{"formula": "monoclinic Sn3Pt2MgBa2", "sg": "Cm", "xc": "r²SCAN", "interband contribution to ε2 at 0.5 eV": 57, "interband contribution to ε2 at 0.75 eV": 52, "interband contribution to ε2 at 1 eV": 27, "interband contribution to ε2 at 1.25 eV": 17, "interband contribution to ε2 at 1.5 eV": 17, "interband contribution to ε2 at 2 eV": 13}
{"formula": "orthorhombic CuPtYCa", "sg": "Amm2", "xc": "r²SCAN", "interband contribution to ε2 at 3 eV": 9.4, "interband contribution to ε2 at 5 eV": 5.3}
{"formula": "tetragonal Mn2ScSi2", "sg": "I4/mmm", "xc": "r²SCAN", "interband contribution to ε2 at 3 eV": 12, "interband contribution to ε2 at 5 eV": 8.9}
{"formula": "monoclinic SnPt6Y2", "sg": "C2/m", "xc": "r²SCAN", "interband contribution to ε2 at 0.5 eV": 66, "interband contribution to ε2 at 0.75 eV": 37, "interband contribution to ε2 at 1 eV": 31, "interband contribution to ε2 at 1.25 eV": 32, "interband contribution to ε2 at 1.5 eV": 29, "interband contribution to ε2 at 2 eV": 23}
{"formula": "cubic SnInCu", "sg": "F-43m", "xc": "r²SCAN", "interband contribution to ε2 at 0.5 eV": 11, "interband contribution to ε2 at 0.75 eV": 13, "interband contribution to ε2 at 1 eV": 11, "interband contribution to ε2 at 1.25 eV": 23, "interband contribution to ε2 at 1.5 eV": 44, "interband contribution to ε2 at 2 eV": 34}
{"formula": "monoclinic GaPd3Sb", "sg": "P2_1/m", "xc": "r²SCAN", "interband contribution to ε2 at 3 eV": 11, "interband contribution to ε2 at 5 eV": 6.9}
{"formula": "hexagonal Al2Pt3Y", "sg": "P6_3/mmc", "xc": "r²SCAN", "interband contribution to ε2 at 3 eV": 9.7, "interband contribution to ε2 at 5 eV": 7.6}
{"formula": "orthorhombic Be2Co", "sg": "Cmcm", "xc": "r²SCAN", "interband contribution to ε2 at 3 eV": 14, "interband contribution to ε2 at 5 eV": 11}
{"formula": "Ca2LaGa3", "sg": "Cmmm", "xc": "r²SCAN", "interband contribution to ε2 at 0.5 eV": 72, "interband contribution to ε2 at 0.75 eV": 37, "interband contribution to ε2 at 1 eV": 28, "interband contribution to ε2 at 1.25 eV": 24, "interband contribution to ε2 at 1.5 eV": 24, "interband contribution to ε2 at 2 eV": 22}
{"formula": "tetragonal RhCoTa2", "sg": "P4/mmm", "xc": "r²SCAN", "interband contribution to ε2 at 0.5 eV": 63, "interband contribution to ε2 at 0.75 eV": 44, "interband contribution to ε2 at 1 eV": 37, "interband contribution to ε2 at 1.25 eV": 33, "interband contribution to ε2 at 1.5 eV": 27, "interband contribution to ε2 at 2 eV": 22}
{"formula": "UIn3", "sg": "Pm-3m", "xc": "r²SCAN", "interband contribution to ε2 at 3 eV": 11, "interband contribution to ε2 at 5 eV": 11}
{"formula": "rhombohedral Ta4ScC5", "sg": "R-3m", "xc": "r²SCAN", "interband contribution to ε2 at 3 eV": 9.1, "interband contribution to ε2 at 5 eV": 13}
{"formula": "rhombohedral ZnPd4Sc2La", "sg": "R-3m", "xc": "r²SCAN", "interband contribution to ε2 at 0.5 eV": 77, "interband contribution to ε2 at 0.75 eV": 71, "interband contribution to ε2 at 1 eV": 55, "interband contribution to ε2 at 1.25 eV": 31, "interband contribution to ε2 at 1.5 eV": 18, "interband contribution to ε2 at 2 eV": 7.5}
{"formula": "orthorhombic CuPt5Pd6", "sg": "Cmmm", "xc": "r²SCAN", "interband contribution to ε2 at 0.5 eV": 173, "interband contribution to ε2 at 0.75 eV": 83, "interband contribution to ε2 at 1 eV": 53, "interband contribution to ε2 at 1.25 eV": 40, "interband contribution to ε2 at 1.5 eV": 31, "interband contribution to ε2 at 2 eV": 19}
{"formula": "rhombohedral Cu4EuAs2", "sg": "R-3m", "xc": "r²SCAN", "interband contribution to ε2 at 3 eV": 12, "interband contribution to ε2 at 5 eV": 8.0}
{"formula": "Ta6W5Al", "sg": "Immm", "xc": "r²SCAN", "interband contribution to ε2 at 0.5 eV": 73, "interband contribution to ε2 at 0.75 eV": 50, "interband contribution to ε2 at 1 eV": 38, "interband contribution to ε2 at 1.25 eV": 37, "interband contribution to ε2 at 1.5 eV": 34, "interband contribution to ε2 at 2 eV": 26}
{"formula": "trigonal GaAg2Mg7", "sg": "P3m1", "xc": "r²SCAN", "interband contribution to ε2 at 3 eV": 7.1, "interband contribution to ε2 at 5 eV": 1.7}
{"formula": "CrFePt2", "sg": "I-4m2", "xc": "r²SCAN", "interband contribution to ε2 at 3 eV": 20, "interband contribution to ε2 at 5 eV": 7.2}
{"formula": "orthorhombic Zn4YSr2Si4", "sg": "Immm", "xc": "r²SCAN", "interband contribution to ε2 at 3 eV": 18, "interband contribution to ε2 at 5 eV": 8.3}
{"formula": "tetragonal Au5Hf3", "sg": "P4/mmm", "xc": "r²SCAN", "interband contribution to ε2 at 0.5 eV": 31, "interband contribution to ε2 at 0.75 eV": 30, "interband contribution to ε2 at 1 eV": 32, "interband contribution to ε2 at 1.25 eV": 28, "interband contribution to ε2 at 1.5 eV": 23, "interband contribution to ε2 at 2 eV": 17}
{"formula": "tetragonal Pd2YSb2", "sg": "P4/nmm", "xc": "r²SCAN", "interband contribution to ε2 at 3 eV": 10, "interband contribution to ε2 at 5 eV": 7.9}
{"formula": "orthorhombic ordered Ba0.5Ca0.5Mg5", "sg": "Pmmm", "xc": "r²SCAN", "interband contribution to ε2 at 0.5 eV": 58, "interband contribution to ε2 at 0.75 eV": 41, "interband contribution to ε2 at 1 eV": 39, "interband contribution to ε2 at 1.25 eV": 35, "interband contribution to ε2 at 1.5 eV": 31, "interband contribution to ε2 at 2 eV": 15}
{"formula": "tetragonal HfSc2Sb3", "sg": "I4/mmm", "xc": "r2SCAN+rVV10", "interband contribution to ε2 at 3 eV": 15, "interband contribution to ε2 at 5 eV": 8.5}
{"formula": "hexagonal SnAl5Sr2Ba3", "sg": "P-6m2", "xc": "r²SCAN", "interband contribution to ε2 at 3 eV": 15, "interband contribution to ε2 at 5 eV": 4.3}
{"formula": "tetragonal Zn4AgFe", "sg": "P4/mmm", "xc": "r²SCAN", "interband contribution to ε2 at 0.5 eV": 36, "interband contribution to ε2 at 0.75 eV": 22, "interband contribution to ε2 at 1 eV": 19, "interband contribution to ε2 at 1.25 eV": 24, "interband contribution to ε2 at 1.5 eV": 25, "interband contribution to ε2 at 2 eV": 19}
{"formula": "ZrPd6Pt", "sg": "P4/mmm", "xc": "r²SCAN", "interband contribution to ε2 at 3 eV": 17, "interband contribution to ε2 at 5 eV": 6.9}
{"formula": "hexagonal Zr6BSb2", "sg": "P-62m", "xc": "r²SCAN", "interband contribution to ε2 at 3 eV": 15, "interband contribution to ε2 at 5 eV": 8.5}
{"formula": "tetragonal Ag3La2Ba", "sg": "P4/mmm", "xc": "r²SCAN", "interband contribution to ε2 at 3 eV": 8.3, "interband contribution to ε2 at 5 eV": 5.7}
{"formula": "tetragonal ordered Hf0.5Ti0.5In", "sg": "P4/mmm", "xc": "r²SCAN", "interband contribution to ε2 at 0.5 eV": 60, "interband contribution to ε2 at 0.75 eV": 30, "interband contribution to ε2 at 1 eV": 27, "interband contribution to ε2 at 1.25 eV": 23, "interband contribution to ε2 at 1.5 eV": 26, "interband contribution to ε2 at 2 eV": 18}
{"formula": "orthorhombic Sr2P3", "sg": "Pnna", "xc": "r²SCAN", "interband contribution to ε2 at 0.5 eV": 18, "interband contribution to ε2 at 0.75 eV": 7.0, "interband contribution to ε2 at 1 eV": 3.4, "interband contribution to ε2 at 1.25 eV": 2.5, "interband contribution to ε2 at 1.5 eV": 3.3, "interband contribution to ε2 at 2 eV": 6.8}
{"formula": "monoclinic Ag2AsS2", "sg": "C2/m", "xc": "r²SCAN", "interband contribution to ε2 at 0.5 eV": 3.2, "interband contribution to ε2 at 0.75 eV": 1.9, "interband contribution to ε2 at 1 eV": 2.3, "interband contribution to ε2 at 1.25 eV": 5.0, "interband contribution to ε2 at 1.5 eV": 5.1, "interband contribution to ε2 at 2 eV": 3.3}
{"formula": "monoclinic GaY6Te3S2", "sg": "C2/m", "xc": "r2SCAN+rVV10", "interband contribution to ε2 at 0.5 eV": 17, "interband contribution to ε2 at 0.75 eV": 5.9, "interband contribution to ε2 at 1 eV": 5.8, "interband contribution to ε2 at 1.25 eV": 9.3, "interband contribution to ε2 at 1.5 eV": 13, "interband contribution to ε2 at 2 eV": 8.0}